{"formula": "B1 CaSe", "xc": "r²SCAN", "Voigt–Reuss–Hill shear modulus [GPa]": 36.14, "polycrystalline Young's modulus (Hill) [GPa]": 88.07, "elastic stiffness constant C11 [GPa]": 116.9, "elastic stiffness constant C12 [GPa]": 19.78, "elastic stiffness constant C44 [GPa]": 29.62, "max. Γ phonon freq. (computed cell) [1/cm]": 198.7}
{"formula": "Mg3La–ZnO(000-1) interface", "xc": "r²SCAN", "specific interfacial energy [J/m²]": -7.07}
{"formula": "Be1 H1 Na2 P1", "sg": "P21/m, monoclinic", "xc": "r²SCAN shifted to the HSE06 gap", "calculated optical absorption onset relative to Eg [eV]": 0.15, "energy at which direct absorption first reaches 10 per micrometre [eV]": 2.69, "direct optical absorption coefficient α at λ = 589 nm [per μm]": 0.00, "ideal solar cell efficiency for a 0.5 μm thick absorber with direct absorption only [%]": 8.9}
{"formula": "Dy2 O1 S2", "sg": "P21/c, monoclinic", "case": "N_S center, 4e (0.42, 0.22, 0.47), under optimal growth conditions for forming this defect", "xc": "r²SCAN with HSE06 band edges", "E_f(q = 0, EF = E_VBM) [eV]": 2.60, "E_f(q = -1, EF = E_VBM) [eV]": 3.67}